| Crystal | Symmetry | Method | Calculated band gap [eV] |
|---|---|---|---|
| Cs2KCu3P2 | R-3m | r²SCAN+rVV10 | 1.49 |
| Y3Cu2In3 | P-62m | DFT-HSE06 | 0.00 |
| rhombohedral In₂P₂Sr | R3̄m | HSE06+D3 | 1.17 |
| SnReS4 | C2/m | rVV10 | 0.00 |